| Compound | Symmetry | Case | Method | Result |
|---|---|---|---|---|
| LiSr2(CN2)Br3 | Fd-3m | Br vacancy | HSE06 | transition level above valence band (+1/0) 4.07 eV; transition level below conduction band (+1/0) 1.16 eV; transition level above valence band (0/-1) 4.45 eV; transition level below conduction band (0/-1) 0.78 eV |
| CaC6 | P63/mmc, #194 | - | r2SCAN | states at the Fermi level 0.21 per eV per atom |